Task: estimate the r²SCAN+rVV10 with HSE06 band edges result for a $\mathrm{C_{P}}$ center in rhombohedral CdIn$_{4}$P$_{4}$Se (space group R3m) (3a (0, 0, 0.25)).
Answer: acceptor ionization energy (1-/0) 0.06 eV and (1-/0) CTL below the CBM 1.19 eV

Task: estimate the HSE06 result for a $\mathrm{N_{O}}$ center in tetragonal KAgO (space group I4/mmm).
Answer: acceptor ionization energy (1-/0) 2.51 eV and (1-/0) CTL below the CBM 0.43 eV

Task: estimate the PBE0 result for $\mathrm{H_{i}}$–$\mathrm{C_{O}}$ in monoclinic HfO$_{2}$ (remark: C_O–H_i(+7) may not be converged; C_O–H_i(+5) may not be converged).
Answer: (5+/7+) CTL above the VBM 1.73 eV

Task: estimate the r²SCAN with HSE06 band edges result for B vacancy in MgSn(BO3)2 (space group R-3).
Answer: (1+/2+) CTL above the VBM 1.11 eV, (1+/2+) CTL below the CBM 4.73 eV, (0/1+) CTL above the VBM 2.72 eV, donor ionization energy (0/1+) 3.12 eV, acceptor ionization energy (1-/0) 2.87 eV and (1-/0) CTL below the CBM 2.97 eV

Q: What does HSE06 give for a $\mathrm{Co_{Ga}}$ center in chalcopyrite AgGaS$_{2}$ (space group I$\bar{4}$2d)?
A: The acceptor ionization energy (1-/0) is 0.30 eV and the (1-/0) CTL below the CBM is 1.98 eV.

Task: estimate the HSE06 result for $\mathrm{V_{Hf}}$–$\mathrm{Si_{Hf}}$ in tetragonal HfSiO$_{4}$ (space group I4$_{1}$/amd).
Answer: acceptor ionization energy (1-/0) 1.24 eV, (1-/0) CTL below the CBM 6.00 eV, (2-/1-) CTL above the VBM 1.48 eV and (2-/1-) CTL below the CBM 5.76 eV

Task: estimate the HSE06 result for a $\mathrm{S_{N}}$ center in sodalite-type Mg$_{4}$P$_{6}$N$_{12}$S.
Answer: (1-/1+) CTL above the VBM 4.35 eV and (1-/1+) CTL below the CBM 2.00 eV

Q: What does r²SCAN with HSE06 band edges give for a $\mathrm{C_{O}}$ center in monoclinic BaSi$_{2}$O$_{5}$ (crystallographic site 8f, atomic coordinates (0.24, 0.44, 0.78))?
A: The (1+/2+) CTL above the VBM is 1.51 eV, the (1+/2+) CTL below the CBM is 5.06 eV, the (0/1+) CTL above the VBM is 3.27 eV, the donor ionization energy (0/1+) is 3.31 eV, the acceptor ionization energy (1-/0) is 3.73 eV and the (1-/0) CTL below the CBM is 2.85 eV.

Q: What does HSE06 give for a $\mathrm{V_{Ge}}$ center in rhombohedral Ge$_{2}$TeSe (space group R3m) (3a (0, 0, 0.17))?
A: The acceptor ionization energy (1-/0) is 0.01 eV, the (1-/0) CTL below the CBM is 0.44 eV, the (2-/1-) CTL above the VBM is 0.04 eV and the (2-/1-) CTL below the CBM is 0.41 eV.

Task: estimate the HSE06 result for a $\mathrm{Al_{i}}$ center in rhombohedral GaAl$_{7}$O$_{12}$ (space group R$\bar{3}$) (remark: further charges may be stable).
Answer: (0/1+) CTL above the VBM 7.40 eV and donor ionization energy (0/1+) 0.05 eV

Task: estimate the r²SCAN+rVV10 with HSE06 band edges result for O on As's site in chalcopyrite CdSnAs2 (space group I-42d).
Answer: (0/1+) CTL above the VBM 0.27 eV and donor ionization energy (0/1+) 0.00 eV

Q: What does HSE06 give for Cl on O's site in SrSc2(SeO3)4 (space group P-1) (site 2i at 0.15 0.65 0.9)?
A: The (0/1+) CTL above the VBM is 2.85 eV, the donor ionization energy (0/1+) is 2.78 eV, the acceptor ionization energy (1-/0) is 3.24 eV and the (1-/0) CTL below the CBM is 2.38 eV.